Computed values

Q: What does r2SCAN give for rock-salt hafnium nitride?
A: The least plasma energy over polarisations is 9.33 eV, the ratio of the second-greatest to the greatest of the three principal plasma energies is 1, the share of sunlight that a flat surface absorbs is 8 %, the transmittance of daylight through a film 10 nm thick is 59 %, the plasmonic quality −ε1/ε2 at 633 nm is 10.89 and the reflectance at 633 nm is 96 %.

Task: estimate the r2SCAN+rVV10 result for Ge2BrF4 (C2, No. 5).
Answer: energy above hull 53 meV/atom, cohesive energy 3.85 eV/atom and density 3.91 g/cm³

Q: What does r2SCAN give for Mo2N (P63/mmc)?
A: The quadrupole coupling size (N) is 0.203 MHz and the highest NQR line (N) is 0.152 MHz.

Task: estimate the r2SCAN result for AcGeSbO6 (P-31c, No. 163).
Answer: quadrupole coupling size (O) 4.55 MHz and highest NQR line (O) 1.22 MHz

Q: What does r2SCAN give for La2Pd4AlSn (P-3m1, No. 164)?
A: The electrons per atom (filled shells, Al 3p) is 2.0, the band centre from the Fermi level (filled shells, Al 3p) is -2.67 eV, the electrons per atom (filled shells, Sn 5s) is 1.3, the band centre from the Fermi level (filled shells, Sn 5s) is -7.96 eV, the electrons per atom (filled shells, Sn 5p) is 2.8 and the band centre from the Fermi level (filled shells, Sn 5p) is -2.88 eV.

Task: estimate the r2SCAN result for AlPO4-31 (R-3).
Answer: formation energy -2.85 eV per atom
Experiment gives AlPO4 (hexagonal, P3121) a formation enthalpy of -1733 kJ/mol (298 K).

Task: estimate the r2SCAN result for ordered InP0.8Sb0.2 (Imm2, No. 44).
Answer: longest distance from In to its first shell of neighbours 2.800 Å

Q: What does r2SCAN give for NbFe4Au (F-43m, No. 216)?
A: The elastic constant (C11) is 224 GPa, the elastic constant (C12) is 131 GPa and the elastic constant (C44) is 110 GPa.

Task: estimate the r2SCAN result for VW2Cr (Fm-3m, No. 225).
Answer: absorption of a small sphere in water (400 to 700 nm) 9.7 μm²/μm³ and absorption of a small sphere in water (700 to 1350 nm) 4.2 μm²/μm³

Task: estimate the HSE06 result for Hf2O(PO4)2 (Cmce).
Answer: electronic permittivity 3.02, refractive index 1.74, birefringence 0.110, reflectance below the gap 0.073 and electronic polarisability 16.3 Å³ per formula unit

Task: estimate the r2SCAN result for nickel monoboride (Pnma, No. 62).
Answer: shear modulus 122 GPa, Young's modulus 319 GPa, Poisson ratio 0.31, density 7.28 g/cm³, hydrostatic bulk modulus 274 GPa and universal anisotropy index 0.10
When NiB (CrB type, Cmcm) is measured, the density is 7.13 g/cm³.

Q: What does PBEsol give for InAlO3 (R3m, No. 160) (under an applied pressure of 6 GPa)?
A: The theoretical band gap is 2.34 eV.

Q: What does r2SCAN+rVV10 give for amorphous La78Ta14Zr8 oxide (remark: a learned potential made the glass)?
A: The harmonic heat capacity (500 K) is 0.370 J/(g K) and the harmonic heat capacity (600 K) is 0.378 J/(g K).

Task: estimate the r2SCAN+rVV10 shifted to the HSE06 gap result for Ag3SbCl8 (C222, No. 21).
Answer: refractive index at 589 nm (along a) 1.80, refractive index at 589 nm (along b) 2.11 and refractive index at 589 nm (along c) 1.70

Task: estimate the PBEsol result for FeZn6 (Fm-3m, No. 225) (+3% biaxial strain parallel to (111)).
Answer: energy relative to the unstrained cell 15.16 meV/atom and mean in-plane stress, positive in tension 5.583 GPa

Task: estimate the PBEsol+DMFT at 600 K with a fixed double counting result for FePd2 (Pnma, No. 62) (double counting: fixed, bands: pbesol, kelvin: 600).
Answer: magnetic ions' share of the states at the poorer edge of the gap by DMFT, taken as 0 if there is no gap or a wide band sets it 0.00 % and mean lasting moment of the Fe atoms by DMFT 2.99 μB